According to r2SCAN, Sc6RuCu5 (Cmmm, No. 65) has a formation energy of -0.34 eV/atom.
According to r2SCAN+rVV10, ZrSi2S6 (P-3m1, No. 164) has a formation energy of -0.94 eV/atom.
According to r2SCAN, Zr6Ga3C2N (C2/m, No. 12) has a nearest neighbours (Zr–C) of 2.29 Å, a nearest neighbours (Zr–N) of 2.29 Å and a nearest neighbours (Zr–Ga) of 2.92 Å.
At the r2SCAN+rVV10 level, amorphous Hf49Si26La25 oxide (remark: a learned potential made the glass) shows a density of 6.83 g/cm³.
At the r2SCAN level, MgAlGeN3 (Pna2_1, No. 33) shows a density of 4.08 g/cm³, an energy above competing phases of 13 meV/atom and a cohesive energy of 4.95 eV/atom.
At the PBEsol+DMFT at 600 K with a fixed double counting, paramagnetic level, Co21Ga2B6 (Fm-3m) shows a paramagnet's gap by DMFT of 0.0 eV, a mass enhancement by DMFT of 1.75, an electronic heat capacity coefficient γ by DMFT, per formula unit of 216.2 mJ/(mol K²), a largest instantaneous local moment along one axis by DMFT of 1.61 μB and a paramagnet's largest lasting local moment along one axis by DMFT of 0.59 μB.
At the LDA level, Mg2Pt2ZnIn (P-4m2, No. 115) (at 8 gigapascals) shows a density of states within about 0.2 eV of the Fermi level of 0.396 states/eV per atom.
At the r2SCAN level, Cs2PdF5 (P4/mmm, No. 123) shows a magnetic moment of 0.00 μB/atom.
According to r2SCAN+rVV10, HgGeS (Pmmn, No. 59) has a permittivity at 633 nm (ε1) of 23 and a permittivity at 633 nm (ε2) of 21.
At the r2SCAN level, Ca2WO5 (C2) shows a highest phonon frequency of 910 cm-1, a highest longitudinal phonon frequency at gamma of 864 cm-1, a mean phonon frequency of 358 cm-1, a Debye temperature of the mean phonon frequency of 687 K, a widest phonon gap of 57 cm-1 and a zero point energy of 66.6 meV/atom.
At the r2SCAN level, ZrCuGe2 (P4/nmm, No. 129) shows a resistivity at 300 K of 24.0 μΩ cm.
According to HSE06, MgZn4Se2Te3 (R3m, No. 160) (+2% uniaxial strain parallel to [1-100]) has a lowest optical phonon at the zone centre (negative if imaginary) of 28.73 cm⁻¹.
According to PBEsol, NbMoAlC (P-3m1) has a calculated band gap of 0.00 eV.
According to HSE06, SrVMoO6 (P1, No. 1) has a calculated band gap of 2.57 eV.
According to r2SCAN, YCuO3 (Pnma, No. 62) has an electron Frohlich coupling of 0.945, an electron polaron binding of 47 meV, an electron polaron mass of 1.5 m_e, a hole Frohlich coupling of 1.38, a hole polaron binding of 70 meV and a hole polaron mass of 3.6 m_e.
According to PBEsol, SrCa4O5 (C2/m, No. 12) (biaxially strained by +1.6% in the (001) plane) has a calculated smallest direct gap of 3.717 eV.
At the r2SCAN level, Sr3CaSn4O12 (Pm) shows a vibrational free energy (50 K) of 59 meV/atom, a vibrational free energy (100 K) of 57 meV/atom, a vibrational free energy (200 K) of 47 meV/atom, a vibrational free energy (298 K) of 28 meV/atom, a vibrational free energy (600 K) of -66 meV/atom and a vibrational free energy (1000 K) of -247 meV/atom.
According to r2SCAN, MgZn3O4 (Pm-3m, No. 221) has an electronic permittivity by r2SCAN of 4.30.
According to r2SCAN, La4Cu3O4S4 (I-42m, No. 121) has a shear modulus of 40.3 GPa, a Young's modulus of 104 GPa, a Poisson ratio of 0.29, a density of 5.84 g/cm³, a hydrostatic bulk modulus of 79.5 GPa and a universal anisotropy index of 0.68.
According to r2SCAN+rVV10, BaLaAgTe2S (Cmcm, No. 63) (temperature: 300 K) has a median free path (heat carriers) of 28 nm, a median speed (heat carriers) of 1.8 km/s and a median lifetime (heat carriers) of 16 ps.
According to r2SCAN, cubic CsMgPO4·6H2O has a distance to the next valence band of 0.00 eV.
At the PBEsol+SOC level, ScTe4 (P4/mcc, No. 124) shows a phonon energy below which half of the resistivity at 77 K lies of 9.8 meV.
At the HSE06 level, half-Heusler TiCoAs(110) (F-43m, No. 216) (outermost layer TiCoAs, subsurface TiCoAs, from the bulk band edges) shows a surface electron affinity of 2.82 eV.
At the r2SCAN level, Yb(CH3ON)2(HCO2)3 (C2, No. 5) shows an elastic constant (C11) of 81.6 GPa, an elastic constant (C12) of 32.9 GPa, an elastic constant (C13) of 29.0 GPa, an elastic constant (C22) of 46.0 GPa, an elastic constant (C23) of 26.3 GPa and an elastic constant (C33) of 65.8 GPa.